Simulation summary

r2SCAN+rVV10 predicts that rhombohedral Ca1 I8 Rb6 in R3̄, #148 has a volume of 45.9 Å³/atom. r2SCAN+rVV10 with HSE06 band edges predicts that Al vacancy in Mg2Al2S5 in P-3m1 (in the growth that favours it most) (remark: further charges may be stable) has a formation energy with Fermi level at valence band top (charge +1) of 1.15 eV, a formation energy with Fermi level at valence band top (charge 0) of 1.95 eV, a formation energy with Fermi level at valence band top (charge -1) of 2.80 eV, a formation energy with Fermi level at valence band top (charge -2) of 4.29 eV and a formation energy with Fermi level at valence band top (charge -3) of 5.70 eV.